{"formula": "α-B", "xc": "derived from r²SCAN and from AFQMC on cohesion (with the RPA's size correction)", "E_coh/V (AFQMC) [eV/Å³]": 0.827}